| crystal | symmetry | functional | refractive index n at 33° from [100] (λ = 589 nm) | n(589 nm) at 32° from c | refractive index along the b axis at 589 nm |
|---|---|---|---|---|---|
| TlMnVBr6 | C2 | r2SCAN+U+rVV10 shifted to the HSE06 gap | 2.06 | 2.15 | 2.24 |